We ran r2SCAN on a dilute As impurity in Nb₄₈Si₁₅As (P1) and found that its dissolution energy of the dopant is -2.20 eV, its dopant solution enthalpy ΔH_sol at the solid solubility limit is -0.17 eV, its solute misfit volume ΔV is 1.4 Å^3 and its vacancy–solute binding energy Eb is 0.04 eV.